DFT results

* Na2Sr3ThS6 (C2/m, No. 12): r2SCAN+rVV10 Vzz(Na) 0.168 ×10²¹ V/m², ηQ(Na) 0.26, size of the Na NMR quadrupolar coupling CQ 0.422 MHz, highest nuclear quadrupole resonance frequency of sodium 0.213 MHz, Vzz(Th) -3.18 ×10²¹ V/m², ηQ(Th) 0.61
* Ti4CAs2P (P-3m1): r²SCAN Vzz(C) 0.26 ×10²¹ V/m², ηQ(C) 0.00, Vzz(As) -4.68 ×10²¹ V/m², ηQ(As) 0.00, size of the As NMR quadrupolar coupling CQ 35.2 MHz, highest nuclear quadrupole resonance frequency of arsenic 17.6 MHz
* Ca2PdZn4Si3 (P-4m2, No. 115): r²SCAN Vzz(Ca) -1.13 ×10²¹ V/m², ηQ(Ca) 0.74, size of the Ca NMR quadrupolar coupling CQ 1.12 MHz, highest nuclear quadrupole resonance frequency of calcium 0.225 MHz
* Sr2RhAgC (P4/mmm, No. 123): r²SCAN Vzz(Ag) -1.16 ×10²¹ V/m², ηQ(Ag) 0.00, Vzz(C) -5.26 ×10²¹ V/m², ηQ(C) 0.00